Simulation summary

Ba4AsS2 [No. 63] | r²SCAN+rVV10 | shear modulus G 18.1 GPa | Young's modulus (Y) 46.1 GPa | Poisson's ratio ν 0.28 | density 4.49 g/cm^3 | bulk modulus under hydrostatic loading 34.1 GPa | A_U 0.61